Compound & Symmetry & Functional & Debye temperature (elastic) [K] \\
\hline
GeSi9 & Imm2 & PET-OMAD-S (machine-learned potential) & 522.1 \\
Bi3O4I & P4/mmm & BEEF-vdW & 229.2 \\